First-principles data

Formula  Symmetry  System  Functional  Result
Sc6Se2S  P21/c  (10-4) surface, ending in Se over Sc  r²SCAN  surface energy 0.97 J/m2
monoclinic BaIn2O4  P21/c, #14  -  PBE+D3  formation energy -1.95 eV/atom